Computed values

Task: estimate the DFT-r2SCAN result for a (01-12)-oriented surface of YMg2Ni9 intermetallic (space group R-3m) (outermost layer 3 Ni, subsurface Mg).
Answer: tensile surface stress averaged over directions 1.4 N/m

Q: What does DFT-r2SCAN give for ordered V2In0.5Al0.5 (space group P4/mmm)?
A: The electrons per atom (filled shells, V 3d) is 4.0, the band centre from the Fermi level (filled shells, V 3d) is -1.22 eV, the electrons per atom (filled shells, In 5s) is 1.1, the band centre from the Fermi level (filled shells, In 5s) is -6.12 eV, the electrons per atom (filled shells, In 5p) is 2.5 and the band centre from the Fermi level (filled shells, In 5p) is -2.86 eV.

Q: What does DFT-r2SCAN give for the (100) surface of FePd3Cu (space group Cmcm) (5.8 Å film)?
A: The work function is 4.73 eV.

Q: What does r2SCAN with HSE06 band edges give for interstitial Pt in C (space group Fd-3m)?
A: The transition level above valence band (0/-1) is 3.51 eV and the transition level below conduction band (0/-1) is 1.80 eV.

Task: estimate the HISS result for a (101)-oriented surface of CaSc4Zn5 intermetallic (space group P4/mmm) (6.6 Å thick film).
Answer: computed band gap 0.00 eV

Task: estimate the PBEsol+DMFT at 600 K with a fixed double counting result for scandium rhodium beryllium boride (Sc2Rh5BeB2) (space group P4/mbm) (double counting: fixed, bands: pbesol, kelvin: 600).
Answer: magnetic ions' share of the states at the poorer edge of the gap by DMFT, taken as 0 if there is no gap or a wide band sets it 0.00 %

Task: estimate the r2SCAN+rVV10 result for potassium sodium thorium telluride (K2Na6ThTe6) (space group R-3).
Answer: mean surface energy of the equilibrium shape 0.33 J/m², flatness of the equilibrium shape 1.29, elongation of the equilibrium shape 1, sphericity of the equilibrium shape 0.87 and formation energy of a 5 nm particle -1.137 eV per atom

Task: estimate the HISS result for a two-dimensional crystal of PtSe2Br2.
Answer: electron affinity 5.28 eV

Task: estimate the r2SCAN+rVV10 result for bismuth scandium oxide (BiScO2) (space group P-1).
Answer: density 6.34 g/cm³, energy above competing phases 102 meV/atom, cohesive energy 5.74 eV/atom and states at Fermi level 0.08 per eV per atom

Task: estimate the DFT-r2SCAN result for Cu6TaVS8 (space group P-4m2).
Answer: rms displacement at 298 K (S, c) 0.097 Å and rms displacement at 298 K (S, perpendicular to c) 0.097 Å

Task: estimate the DFT-r2SCAN result for calcium europium fluoride (CaEu4F10) (space group Immm).
Answer: mean Bader charge (Ca) 1.71 e, mean Bader charge (Eu) 1.70 e and mean Bader charge (F) -0.85 e

Task: estimate the DFT-r2SCAN result for calcium cerium rhenium hydride (CaCeReH6) (space group F-43m).
Answer: energy above hull 0.0 meV/atom, cohesive energy 3.67 eV/atom, density 6.22 g/cm³ and formation energy with spin-orbit coupling -0.597 eV/atom

Q: What does r2SCAN+rVV10 give for the Fm-3m ThGe (100)/C2/m tantalum diarsenide (10-1) interface?
A: The work of separation is 1.47 J/m², the shortest distance across is 2.39 Å and the contact potential is -1.16 eV.

Q: What does DFT-r2SCAN give for Li2Ru2Ge2B (space group I4/mmm)?
A: The density is 5.65 g/cm³, the energy above competing phases is 99 meV/atom, the cohesive energy is 4.49 eV/atom and the states at Fermi level is 0.32 per eV per atom.

Task: estimate the DFT-r2SCAN result for titanium silicide (Ti5Si) (space group P-62m).
Answer: colour CIELAB (L*) 80, colour CIELAB (a*) 0.00, colour CIELAB (b*) 0.00 and colour CIELAB (C*) 0.00

Task: estimate the DFT-r2SCAN result for ordered GaAs0.25P0.75 (space group P-43m).
Answer: powder d 43.9 pm/V, largest d with pump and harmonic polarised alike 60.0 pm/V, refractive index 3.134 and Miller ratio 0.064 pm/V